{"formula": "Ir2NiCr2", "sg": "#12", "xc": "r2SCAN meta-GGA", "remark": "metallic, and in good metals electrons carry most of the heat", "B/G": 1.73, "P-wave velocity VP [km/s]": 5.25, "transverse speed of sound [km/s]": 3.00, "mean sound speed [km/s]": 3.33, "Debye temperature θD [K]": 422, "minimum lattice thermal conductivity [W m⁻¹ K⁻¹]": 1.1}
{"formula": "LiAgCu2O2", "sg": "Ibam", "xc": "r2SCAN meta-GGA", "Li-site Vzz [×10²¹ V/m²]": -0.135, "asymmetry parameter of the electric field gradient at Li": 0.15, "size of the Li NMR quadrupolar coupling CQ [MHz]": 0.131, "highest NQR transition frequency for Li [MHz]": 0.066, "Ag-site Vzz [×10²¹ V/m²]": -12.8, "asymmetry parameter of the electric field gradient at Ag": 0.08}
{"formula": "Al4InAs4Sb", "sg": "#119", "xc": "PET-OMat-S (machine-learned potential)", "elastic stiffness constant C44 [GPa]": 42.59, "VRH Poisson's ratio": 0.264, "Vickers hardness (empirical model) [GPa]": 4.983, "longitudinal wave velocity of the polycrystalline aggregate [km/s]": 4.996, "transverse sound velocity vt of the polycrystalline aggregate [km/s]": 2.829, "Debye temperature from elastic wave velocities [K]": 316.4}
{"formula": "I4/mmm SrGa4(112) on P-3m1 HfS2(0001)", "xc": "r²SCAN+rVV10", "shortest film–substrate distance [angstrom]": 2.50, "interface dipole potential [eV]": -1.35}
{"formula": "IrHgRbCl6", "sg": "#149", "xc": "HSE06 hybrid DFT", "computed min. direct gap [eV]": 3.57, "computed fundamental gap including spin–orbit effects [eV]": 3.13, "computed lowest direct bandgap including spin-orbit interaction [eV]": 3.32}
{"formula": "InAuPdBa", "sg": "#160", "xc": "r2SCAN meta-GGA", "Fermi-level DOS projected onto Ba 5d orbitals (per eV per Ba atom)": 0.40, "Fermi-level DOS projected onto Pd 4d orbitals (per eV per Pd atom)": 0.20, "Fermi-level DOS projected onto Au 5d orbitals (per eV per Au atom)": 0.074, "Fermi-level DOS projected onto In 5s orbitals (per eV per In atom)": 0.050, "Fermi-level DOS projected onto In 5p orbitals (per eV per In atom)": 0.83}
{"formula": "Fe3VTi2", "sg": "#123", "xc": "r2SCAN meta-GGA", "mean Bader effective charge QB of Ti [e]": 1.21, "mean Bader effective charge QB of V [e]": 0.80, "mean Bader effective charge QB of Fe [e]": -1.07}
{"formula": "B1 NaBr", "xc": "r²SCAN+rVV10", "one-dimensional rms displacement of Na atoms at 298 K [angstrom]": 0.152, "one-dimensional rms displacement of Br atoms at 298 K [angstrom]": 0.135}
{"formula": "MnBaS2", "sg": "#63", "xc": "r²SCAN+rVV10", "largest phonon frequency in the Brillouin zone [cm-1]": 412, "mean phonon frequency [cm-1]": 171, "Debye temperature θD from the average phonon frequency [K]": 328, "maximum phonon gap [cm-1]": 14, "E_ZPE [meV/atom]": 31.8, "specific heat at constant volume at 298 K [J/g·K]": 0.362}
{"formula": "amorphous Si1O1.22N0.52 on InGaAs2", "xc": "r²SCAN with hybrid band edges", "remark": "a learned potential made the glass; this method failed its lab check", "CBO (insulator relative to the semiconductor) [eV]": 3.582, "VBO (barrier for holes) [eV]": 2.473}
{"formula": "Y8P3OS4", "sg": "#166", "xc": "r2SCAN meta-GGA", "density of states at the Fermi level [per eV per atom]": 0.33}
{"formula": "Pd5ZrAs", "sg": "#123", "xc": "r2SCAN meta-GGA", "E_f [eV per atom]": -0.66}
{"formula": "Pt3DyB", "sg": "#99", "xc": "r2SCAN meta-GGA", "Bader volume averaged over Dy sites [Å3]": 14.4, "Bader volume averaged over Pt sites [Å3]": 19.3, "Bader volume averaged over B sites [Å3]": 6.5}
{"formula": "Bi2InCs2", "sg": "#12", "xc": "r²SCAN+rVV10", "R(450 nm) [%]": 37, "R(550 nm) [%]": 35, "R(633 nm) [%]": 35, "R(650 nm) [%]": 36}
{"formula": "Zn2PtZr", "sg": "#63", "xc": "r2SCAN meta-GGA", "E_f [eV per atom]": -0.64}
{"formula": "MoCu2O4", "sg": "#70", "case": "H_i", "xc": "DD-RSH-CAM", "(0/+) level relative to the valence band maximum [eV]": 1.31, "(0/+) level's depth below the conduction band minimum [eV]": 2.23, "(-/0) level relative to the valence band maximum [eV]": 2.66, "(-/0) level's depth below the conduction band minimum [eV]": 0.89}